First-principles data

Within G₀W₀@HSE06, Fe2Se3S [Pm, #6] (start: HSE06) is found to have a minimum direct G0W0 band gap (HSE06 starting point) of 1.46 eV and a minimum direct gap minus fundamental gap (G0W0 on HSE06) of 0.18 eV.